tetragonal Ba2OTe in P4/nmm, #129
functional: r²SCAN
energy of formation: -2.49 eV per atom

rhombohedral ordered InSe0.5S0.5 in R3m, #160
functional: r2SCAN+rVV10
energy of formation: -0.67 eV per atom

tetragonal LuRh2Sn in I4/mmm, #139
functional: GGA-PBEsol
volume: 17.0 Å³ per atom

cubic HfTc2Zr in Fm-3m, #225
functional: r2SCAN with the coupling to phonons
Sommerfeld coefficient γ in r2SCAN: 10.30 mJ/(mol K²)

monoclinic CuLuSe2 in P21/c, #14
functional: r2SCAN+D4
density: 8.19 g/cm³
energy above competing phases: 51 meV/atom
experiment: CuLuSe2 (trigonal, P-3): density 7.35 g/cm³ (X-ray)

tetragonal CoFeSb2Ti2 in I-42d, #122
functional: GGA-PBE
volume: 17.3 Å³ per atom

GaSb doped to 10^19.5 cm⁻³ with zinc, grown at 700 °C in 10^−1 bar of hydrogen with the anion chemical potential a fraction 1 of the way from the anion-poor to the anion-rich limit, and subsequently annealed at 400 °C
functional: VASP (PBEsol)
log10 of the holes per cm³: 19.55
log10 of the compensating charge per cm³: 15.1
log10 of the solubility per cm³: 20.81
supersaturation: -0.792 eV

tetragonal TlZr in P4/mmm, #123
functional: phonons alone in PBEsol, at 300 K, with spin-orbit coupling
phonon-limited resistivity at 300 K, with spin-orbit coupling: 16.51 μΩ cm
mean free path of electrons at 300 K, with spin-orbit coupling: 8.0 nm

L12 Pt3Sc
functional: PET-OMAD-S (machine-learned potential)
shear modulus (Hill average): 95.74 GPa
Young's modulus (Hill average): 247.9 GPa
elastic constant C11: 294.7 GPa
elastic constant C12: 154.1 GPa
elastic constant C44: 117.7 GPa
Poisson's ratio (Hill average): 0.294

trigonal B2NP in P3m1, #156, pressure: 1.5 GPa
functional: GFN1-xTB (tight binding)
computed smallest direct gap: 1.235 eV

cubic ordered Hf0.25Zr0.75C in Pm-3m, #221
functional: r²SCAN
density of states within about 0.4 eV of the Fermi level: 0.129 states/eV per atom

Cs2S3 in Cmc21
functional: HSE
computed band gap: 2.42 eV

K2PdSb2 in Cmcm
functional: HSE
computed band gap: 1.20 eV

NaCuV2O6 in Immm
functional: r²SCAN
largest atomic moment: 0.49 μB
magnetisation: 0.00 T
size of the spin polarisation at Fermi level: 97 %

tetragonal Cd2Ge2Sr in I4/mmm, #139
functional: r²SCAN
density: 6.35 g/cm³
cohesive energy: 2.70 eV/atom
states at Fermi level: 0.40 per eV per atom
experiment: density 6.28 g/cm³ (ThCr2Si2 type, X-ray density, X-ray diffraction)

tetragonal BaPb2Pd2 in P4/nmm, #129
functional: GGA-PBEsol
net moment: 0.00 μB per atom